Calculated properties

According to r2SCAN, chromic sulfide (Cr<sub>2</sub>S<sub>3</sub>) (P-31c, trigonal) has a bulk modulus of 74 GPa. At the r2SCAN level, Cu24MgAl7S32 (Cm) shows a calculated band gap of 0.00 eV. At the r2SCAN level, HfWO<sub>4</sub> (I4<sub>1</sub>md, tetragonal) shows a lowest optical phonon at the zone centre (negative if imaginary) of 84.58 cm⁻¹. According to r2SCAN, a (1 0 1)-oriented surface of cadmium germanium nitride (CdGeN<sub>2</sub>) (I-42d, tetragonal) (terminated by half a layer of N, with Cd beneath, from the bulk band edges) has a surface ionization energy of 5.20 eV. At the HISS level, a (11-20)-oriented PtAg<sub>3</sub> surface (R-3m, rhombohedral) (5.6 Å thick film) shows a density of states within about 0.2 eV of the Fermi level of 0.271 states/eV per atom. According to r2SCAN+rVV10, a (0001)-oriented Sr<sub>3</sub>Mg<sub>2</sub>Cu<sub>2</sub>Sb<sub>4</sub> surface (P-3m1, trigonal) (Mg-terminated, with Sb beneath) has an outer atoms move out from slab middle (Mg) of -0.20 Å. At the r2SCAN level, La<sub>6</sub>In<sub>5</sub>Sb (Immm, orthorhombic) shows a volume of 30.7 Å³/atom. According to r2SCAN+rVV10 shifted to the HSE06 gap, CsAgUTe<sub>3</sub> (Cmcm, orthorhombic) has a calculated onset above band gap of 0.37 eV, an onset of direct absorption at 10 per μm of 2.01 eV, a direct absorption at 589 nm of 12 per μm and an efficiency of an ideal solar cell 0.5 μm thick by direct absorption of 19.2 %.